First-principles data

La2VPt3Ge4 (space group P-4m2) by r2SCAN -> first-neighbor distance r(Pt–Ge) 2.51 Å, first-neighbor distance r(V–Ge) 2.58 Å, first-neighbor distance r(La–Ge) 3.32 Å
Ba6Mg23In (space group Fm-3m) by r2SCAN -> stiffness coefficient c11 45.7 GPa, stiffness coefficient c12 16.9 GPa, stiffness coefficient c44 14.8 GPa
Ti5Si2O (space group Pbam) by r2SCAN -> calculated band gap 0.00 eV
BaSrCdAs2 (space group Cmc2_1) by r2SCAN -> wavenumber of the lowest-lying optical phonon at the Brillouin zone centre (negative if imaginary) 61.57 1/cm, mean phonon thermal conductivity κph at a temperature of 300 K 1.855 W m⁻¹ K⁻¹, Tr(κL)/3 at room temperature with zero isotopic mass variance 1.861 W m⁻¹ K⁻¹
CdAl4Sb4S (space group R3m) by r2SCAN (remark: signs depend on the cell's orientation) -> second-order nonlinear coefficient d33 -64.8 pm/V, second-order nonlinear coefficient d22 40.5 pm/V, second-order nonlinear coefficient d31 30.6 pm/V
Ba2AuAs (space group Fm-3m), mobile electrons by HSE06 + SOC -> maximum power factor divided by relaxation time at room temperature 18 ×10¹⁰ W/(m K² s), maximum power factor divided by relaxation time at 600 K 46 ×10¹⁰ W/(m K² s), maximum power factor divided by relaxation time at 900 K 78 ×10¹⁰ W/(m K² s)
CsCr(PO4)2 (space group C2/m) by r²SCAN+U -> principal EFG component Vzz at the Cs site -4.36 ×10²¹ V/m², EFG asymmetry parameter η at the Cs site 0.79, magnitude of the Cs quadrupole coupling constant 0.361 MHz, position of the highest-frequency peak in the cesium NQR spectrum 0.072 MHz, principal EFG component Vzz at the Cr site -4.94 ×10²¹ V/m², EFG asymmetry parameter η at the Cr site 0.63
half-Heusler TaCoSn by r²SCAN shifted to the HSE06 gap -> 589 nm absorption coefficient due to k-conserving transitions 8.6 per μm, ideal solar cell efficiency for a 0.5 μm thick absorber with direct absorption only 16.8 %